[r²SCAN] Ag2Cu2Al3 (I4mm, no. 107): unit cell volume (Z = 2) = 203.7 Å³